compound	symmetry	case	method	remark	photon energy at α = 1 × 10⁴ cm⁻¹ [eV]
vacancy-ordered double perovskite rubidium hexabromoplatinate	-	-	r²SCAN+rVV10 with independent particles and r²SCAN+rVV10's gap, where absorption reaches 1 per μm	by direct transitions alone, 0.66 eV above the indirect gap	1.96
BaAlGeH	P3m1	-	r²SCAN+rVV10 with independent particles and HSE06's gap, where absorption reaches 1 per μm	by direct transitions alone, 0.43 eV above the indirect gap	1.64
Cs2Ni3S4	Fmmm	-	r²SCAN+rVV10 with independent particles and HSE06's gap, where absorption reaches 1 per μm	by direct transitions alone, 0.41 eV above the indirect gap	2.82
LaZnPO	P4/nmm	-	r²SCAN with independent particles and r²SCAN's gap, where absorption reaches 1 per μm	-	2.15
Sn2SeS	Pmn21	-	r²SCAN+rVV10 with independent particles and HSE06's gap, where absorption reaches 1 per μm	by direct transitions alone, 0.45 eV above the indirect gap	1.48
Li3Cu2In5O10	P2/m	-	r²SCAN with independent particles and HSE06's gap, where absorption reaches 1 per μm	by direct transitions alone, 2.28 eV above the indirect gap	4.07
KTaMoO6	R3m	gap: G0W0, wavelength: 285, thickness: 500	r²SCAN with independent particles and G0W0's gap, where absorption reaches 1 per μm	-	3.01
CaBr2O4	C2/m	gap: HSE06, wavelength: 589, thickness: 500	r²SCAN with independent particles and HSE06's gap, where absorption reaches 1 per μm	by direct transitions alone, 0.08 eV above the indirect gap	2.91
Cs2CuSbCl6	Fm-3m	-	r²SCAN+rVV10 with independent particles and HSE06's gap, where absorption reaches 1 per μm	by direct transitions alone, 1.17 eV above the indirect gap	2.83
GaSbO4 (gallium antimonate)	Cmmm	gap: HSE06, wavelength: 589, thickness: 500	r²SCAN with independent particles and HSE06's gap, where absorption reaches 1 per μm	-	3.80
PdBr2 (palladium(II) bromide)	P21/c	gap: HSE06, wavelength: 589, thickness: 500	r²SCAN with independent particles and HSE06's gap, where absorption reaches 1 per μm	by direct transitions alone, 0.05 eV above the indirect gap	2.09
MnV2O4	I41/a	gap: own, wavelength: 589, thickness: 500	r²SCAN+U with independent particles and r²SCAN+U's gap, where absorption reaches 1 per μm	by direct transitions alone, 0.03 eV above the indirect gap	1.38
Ca2ZnN2	I4/mmm	-	r²SCAN+rVV10 with independent particles and HSE06's gap, where absorption reaches 1 per μm	by direct transitions alone, 0.98 eV above the indirect gap	2.61